compound & space group & method & bulk modulus [GPa] \\
\hline
Zr6ZnBi intermetallic & Pm-3 & r²SCAN & 100 \\